Computed values

Q: What does r2SCAN give for SrMg₁₁Pt (space group #12)?
A: The width of hyperbolic range is 0.00 eV and the mean interband ε2 from 800 to 2500 nm is 51.

Task: estimate the r2SCAN result for MgHf₂Pt₂ (space group #127).
Answer: states at the Fermi level per eV per atom of its element (Hf 5d) 0.98 and states at the Fermi level per eV per atom of its element (Pt 5d) 0.18

Q: What does r2SCAN give for Sr₃GaAl₃ (space group #12)?
A: The electrons per atom (filled shells, Ga 4s) is 1.2, the band centre from the Fermi level (filled shells, Ga 4s) is -6.55 eV, the electrons per atom (filled shells, Ga 4p) is 2.8, the band centre from the Fermi level (filled shells, Ga 4p) is -2.49 eV, the electrons per atom (filled shells, Al 3p) is 2.7 and the band centre from the Fermi level (filled shells, Al 3p) is -1.70 eV.

Q: What does r2SCAN+rVV10 give for RbAgBeBr₄ (space group #11)?
A: The energy above hull is 20 meV/atom, the cohesive energy is 3.17 eV/atom and the density is 4.42 g/cm³.